Computed values

According to r2SCAN+rVV10 shifted to the HSE06 gap, TlPuS2 [#194] has a calculated excess of the optical onset over the energy gap of 0.97 eV, a direct absorption onset at α = 10 μm⁻¹ of 2.89 eV, a linear absorption coefficient (direct transitions, 589 nm) of 0.00 per μm and a limiting efficiency of a 0.5-micrometre-thick solar cell based on the direct absorption spectrum of 5.5 %.